First-principles data

According to DFT-PBEsol, barium hafnium tin oxide (Ba₃HfSn₂O₉) (space group P3̄m1, no. 164) has a lowest optical phonon at the zone centre (negative if imaginary) of 93.50 cm⁻¹, a mean electronic relative permittivity of 4.671, a mean lattice thermal conductivity at 300 K of 4.911 W/(m K), a lattice thermal conductivity across the c axis at 300 K of 5.081 W/(m K), a lattice thermal conductivity along the c axis at 300 K of 4.572 W/(m K) and a mean lattice thermal conductivity at 300 K with a single isotope of each element of 4.932 W/(m K).
According to SevenNet-l3i5 (machine-learned potential), CoAgTe4 (space group P2/m) has a lowest optical phonon at the zone centre (negative if imaginary) of 44.23 cm⁻¹.
According to DFT (r2SCAN), iron phosphide (FeP₂) (space group I4/mcm, no. 140) has a lowest optical phonon at the zone centre (negative if imaginary) of 152.8 cm⁻¹.
According to hybrid DFT (HSE06), intermetallic PdNiAuIn (space group Pmmm, no. 47) (biaxially strained by -2% in the (001) plane) has a lowest optical phonon at the zone centre (negative if imaginary) of 90.56 cm⁻¹.
At the DFT-PBEsol level, strontium hafnium sulfide (Sr₂HfS₄) (space group I4/mmm, no. 139) (in the Ba₂HfS₄ lattice) shows a lowest optical phonon at the zone centre (negative if imaginary) of -51.46 cm⁻¹.
According to hybrid DFT (HSE06), YTiPt (space group P4/nmm) has a lowest optical phonon at the zone centre (negative if imaginary) of 80.69 cm⁻¹.
According to DFT-PBEsol, intermetallic MgY₂Rh₂ (space group Immm, no. 71) (pressure: 1.5 GPa) has a lowest optical phonon at the zone centre (negative if imaginary) of 110.2 cm⁻¹.
At the hybrid DFT (HSE06) level, R-Nb₂O₅ (space group C2/m, no. 12) (uniaxial strain ε = -3% along [001]) (remark: doubtful) shows a lowest optical phonon at the zone centre (negative if imaginary) of 109.2 cm⁻¹.